Computed values

formula; functional; remark; ion-clamped dielectric constant; ε_static
amorphous In-Ga-Al-Zn-O (cation ratio In:Ga:Al:Zn = 43:37:13:7); r²SCAN+rVV10; a learned potential made the glass; 3.88; 13.6
Al22.6Si19.3O29.7N28.5 glass; r²SCAN+rVV10; a learned potential made the glass; 3.35; 8.36
Hf21Y11.9Nb2.1O65 glass; r²SCAN+rVV10; a learned potential made the glass; 4.27; 21.0
Si20.6Y8.3Mg6.7Al4O48.3N12.1 glass; r²SCAN+rVV10; a learned potential made the glass; 3.16; 10.2
amorphous Ta50Nb30Bi20 oxide; r²SCAN+rVV10; a learned potential made the glass; 4.47; 21.4
Si18.7Ge14.7O66.7 glass; r²SCAN+rVV10; "a learned potential made the glass; the cells have voids"; 2.36; 4.49
Ta13.8Zr11.3La7.1O67.8 glass; r²SCAN+rVV10; a learned potential made the glass; 4.51; 24.8
germanium-arsenic-tellurium glass (15 at.% Ge, 21 at.% As and 64 at.% Te); r²SCAN+rVV10; a learned potential made the glass; 15.4; 24.3